Ga3AsS3 (Cm, #8) / r2SCAN meta-GGA / gallium 4s occupation number per atom: 1.0 / centre of gravity of the occupied Ga 4s states with respect to the top of the valence band: -7.80 eV / gallium 4p occupation number per atom: 1.7 / arsenic 4s occupation number per atom: 1.4 / centre of gravity of the occupied As 4s states with respect to the top of the valence band: -11.13 eV / arsenic 4p occupation number per atom: 3.7